First-principles data

1. Sn₂Sc (Cmcm): LDA wavenumber of the lowest-lying optical phonon at the Brillouin zone centre (negative if imaginary) 61.15 cm^-1
2. AlTi₄Sb (C2/m): GGA-PBEsol wavenumber of the lowest-lying optical phonon at the Brillouin zone centre (negative if imaginary) 136.7 cm^-1
3. Ta4Fe2NiPtSn4 (I-4): GGA-PBEsol wavenumber of the lowest-lying optical phonon at the Brillouin zone centre (negative if imaginary) 90.84 cm^-1
4. TaS (R-3m): r²SCAN wavenumber of the lowest-lying optical phonon at the Brillouin zone centre (negative if imaginary) 89.65 cm^-1
5. Li4HgSb2 (R-3m): PET-OMAD-S+D3(BJ) (machine-learned potential) wavenumber of the lowest-lying optical phonon at the Brillouin zone centre (negative if imaginary) -37.99 cm^-1
6. Ta2VCo2Ni (C2/m): HSE wavenumber of the lowest-lying optical phonon at the Brillouin zone centre (negative if imaginary) 103.8 cm^-1
7. Ca4N2ClI (R-3m): r2SCAN+D4 wavenumber of the lowest-lying optical phonon at the Brillouin zone centre (negative if imaginary) 65.96 cm^-1, ⟨ε∞⟩ 4.742, directionally averaged long-wavelength refractive index 2.178, linear birefringence (e-ray index minus o-ray index) -0.056
8. NiAs-type TiS, -2.4% biaxial strain in the (10-10) plane: MACE-MPA-0 (machine-learned potential) wavenumber of the lowest-lying optical phonon at the Brillouin zone centre (negative if imaginary) 211.2 cm^-1
9. Mg₃HgSeTe₃ (P3m1): PET-MAD-S 1.6 (machine-learned potential) wavenumber of the lowest-lying optical phonon at the Brillouin zone centre (negative if imaginary) 18.12 cm^-1
10. HgSn₂Pb₂S₅ (Cm): HSE wavenumber of the lowest-lying optical phonon at the Brillouin zone centre (negative if imaginary) 26.64 cm^-1
11. WC-type MoP, +2.4% shear strain between [11-20] and [0001]: HSE wavenumber of the lowest-lying optical phonon at the Brillouin zone centre (negative if imaginary) 398.7 cm^-1
12. InZnAgMn (P4mm), -2.25% uniaxial strain along [110]: PET-OMat-S (machine-learned potential) (remark: doubtful: it relaxed to a cell whose proportions differ from the given one's by over 8%) wavenumber of the lowest-lying optical phonon at the Brillouin zone centre (negative if imaginary) 63.11 cm^-1